| Formula | Space group | System | Functional | Remark | Result |
|---|---|---|---|---|---|
| Rb$_4$CuAuAs$_2$ | C2/m | - | r²SCAN+rVV10 | - | average net Bader charge per Rb atom 0.73 e; average net Bader charge per Cu atom -0.08 e; average net Bader charge per Au atom -0.61 e; average net Bader charge per As atom -1.11 e |
| AuSb2F12 | P-1 | - | HSE06 | - | calculated smallest valence-to-conduction band separation at the same k-point 3.23 eV; calculated SOC-corrected band gap 3.06 eV |
| Ba$_2$Si$_3$O$_8$ | P2$_1$/c | holes | r²SCAN with spin–orbit coupling | The holes are so heavy that they may hop rather than move in bands, which the calculation assumes | thermoelectric power at 600 K and a carrier density of 1e+18 cm⁻³ 795 μV K⁻¹; thermoelectric power at 600 K and a carrier density of 1e+19 cm⁻³ 597 μV K⁻¹; thermoelectric power at 600 K and a carrier density of 1e+20 cm⁻³ 398 μV K⁻¹; thermoelectric power at 600 K and a carrier density of 1e+21 cm⁻³ 203 μV K⁻¹ |
| RbGe | I4$_1$/acd | - | r2SCAN | - | maximum directional lattice thermal conductivity at 300 K from the Boltzmann transport equation with r2SCAN 0.40 W/mK |
| SrRu$_2$O$_6$ | P6$_3$/mcm | at 600 K | r2SCAN | - | lattice contribution to the thermal conductivity 3.7 W/mK; k$_L$ (no isotope scattering) 3.7 W/mK; κ$_L$ at 100 nm grain size 3.0 W/mK; lattice heat diffusivity 1.3 mm²/s; isochoric heat capacity per unit volume 2.78 MJ/(m³ K); heat-capacity-weighted anharmonic linewidth (% of frequency) 2.9 |
| Ho2Fe17C3 | R-3m | - | r2SCAN | 4f levels left out | calculated band gap E$_g$ 0.00 eV |
| PtGeAs | Pbca | - | r2SCAN | - | hole effective mass along the c axis 0.11 m₀; m*$_h$,a 0.37 m₀; m$_h$* along b 0.75 m₀ |
| SrRh$_3$Ge$_2$ | Imma | - | r2SCAN | - | reflectivity (450 nm) 46 %; reflectivity (550 nm) 57 %; reflectivity (633 nm) 56 %; reflectivity (650 nm) 56 % |
| LiLa2OsO6 | P21/c | - | r2SCAN | - | bulk modulus 106 GPa |
| BaFe$_2$(P$_2$O$_7$)$_2$ | C2/c | - | r²SCAN+U | - | F$_{vib}$ including zero-point energy at 50 K 92 meV atom⁻¹; F$_{vib}$ including zero-point energy at 100 K 90 meV atom⁻¹; F$_{vib}$ including zero-point energy at 200 K 82 meV atom⁻¹; F$_{vib}$ including zero-point energy at 298 K 68 meV atom⁻¹; F$_{vib}$ including zero-point energy at 600 K -8 meV atom⁻¹; F$_{vib}$ including zero-point energy at 1000 K -159 meV atom⁻¹ |
| C9H7NaO7 | P-1 | (111) surface, ending in H over H (out of HO), NaC2, O (out of HO) and O, from the bulk band edges | r²SCAN+rVV10 | - | surface electron affinity χ 2.73 eV |
| tungsten carbide (10$\bar{1}$1)/silver orthosilicate (101) | - | - | r²SCAN+rVV10 | - | closest atomic contact across the interface 1.97 angstrom; potential step due to the interface dipole -0.47 eV |
| Pd$_8$Ga$_2$Sn | Immm | - | r2SCAN | - | real part of the relative permittivity at 633 nm -7.3; imaginary relative permittivity (2nk) at 633 nm 22 |
| amorphous Si71Al23B6 oxide | - | - | r2SCAN | a learned potential made the glass | low-frequency dielectric constant 4.445 |
| ScNi$_4$Au | F$\bar{4}$3m | +3.6% uniaxial strain along [111] | r²SCAN+SOC | - | near-Fermi-level density of states (DOS, window half-width ≈ 0.2 eV) 0.961 states/eV per atom; energy difference ΔE with respect to the unstrained lattice 11.30 meV atom⁻¹; tension-positive uniaxial stress 7.820 GPa |
| α-NdB$_3$O$_6$ | - | beryllium dopant on a boron site, site 4e at 0 0.78 0.25 | r²SCAN with HSE06 band edges | further charges may be stable | number of unpaired electrons in the 0 charge state 1; number of unpaired electrons in the -1 charge state 0.00 |
| CsAcMo$_2$O$_7$ | P4/mmm | - | r²SCAN+U | - | energy offset ΔE to the next same-spin valence band 0.00 eV |
| Ba2P | I41/amd | - | GAM | - | formation enthalpy -0.47 eV per atom |
| Ce$_2$SnH$_2$ | I4/mmm | - | r2SCAN | - | formation enthalpy -0.78 eV per atom |
| ordered Co$_2$Si$_{0.75}$Ge$_{0.25}$ | Pm$\bar{3}$m | - | r2SCAN | doubtful: the run may have ended in a false, metastable or unconverged electronic or spin state | highest phonon frequency at q = 0 for the cell used in the calculation 424.9 cm⁻¹ |
| ZrSiS$_4$ | I4$_1$/amd | at 2 GPa | r2SCAN | - | cell volume per atom 20.8 Å3/atom |
| SrW6S8 | R-3 | - | MACE-MPA-0 (machine-learned potential) | - | formation enthalpy -0.68 eV per atom |
| Y$_5$AsSe$_4$ | Immm | - | r2SCAN | - | optical absorption per unit volume of a small spherical particle in water between 400 and 700 nm 35 μm²/μm³; optical absorption per unit volume of a small spherical particle in water between 700 and 1350 nm 12 μm²/μm³ |
| α-Si$_3$N$_4$ | - | native nitrogen interstitial | r²SCAN with HSE06 band edges | - | number of unpaired electrons in the +1 charge state 2; number of unpaired electrons in the -1 charge state 0.00; number of unpaired electrons in the -3 charge state 0.00 |
| Ca$_4$MgS$_5$ | R$\bar{3}$m | - | HSE06 | - | magnetic moment 0.00 μ_B/atom |
| CaLa$_3$Ir | P$\bar{1}$ | - | r2SCAN | - | hydrostatic bulk modulus 20.7 GPa |
| Ba$_2$LaCu$_2$VO$_8$ | P4/mmm | - | r2SCAN | - | bulk modulus 136 GPa |
| Ca$_3$GeBr$_2$ | Immm | - | r²SCAN+rVV10 | - | valence-band separation E$_{v1}$ − E$_{v2}$ 0.95 eV |
| Hg$_2$TlBr | Cmcm | - | r²SCAN+rVV10 | - | imaginary dielectric function ε$_2$ (interband only) at 0.5 eV 0.52; imaginary dielectric function ε$_2$ (interband only) at 0.75 eV 0.43; imaginary dielectric function ε$_2$ (interband only) at 1 eV 0.22; imaginary dielectric function ε$_2$ (interband only) at 1.25 eV 0.11; imaginary dielectric function ε$_2$ (interband only) at 1.5 eV 1.3; imaginary dielectric function ε$_2$ (interband only) at 2 eV 5.2 |
| WRe$_2$Fe$_2$CoP$_3$ (110) surface | Pnma | - | r2SCAN | - | specific surface energy 2.17 J/m^2 |
| Ca$_3$Mg$_2$Cu$_2$As$_4$ | P$\bar{3}$m1 | - | r2SCAN | - | magnetic moment 0.00 μ_B/atom |
| CaAlPO | P6$_3$mc | - | PBEsol | - | elastic Debye temperature θ$_D$ 531.7 K |